Calculated properties

Within r2SCAN+rVV10, Mo2Te3Se (space group P-6m2) is found to have an average phonon frequency of the Mo atoms of 210 cm-1, an average phonon frequency of the Te atoms of 139 cm-1 and an average phonon frequency of the Se atoms of 175 cm-1.

zirconium nickel boride (Zr2Ni21B6) (space group Fm-3m) was studied in r2SCAN, where its average phonon frequency of the Zr atoms equals 173 cm-1, its average phonon frequency of the Ni atoms equals 213 cm-1 and its average phonon frequency of the B atoms equals 495 cm-1.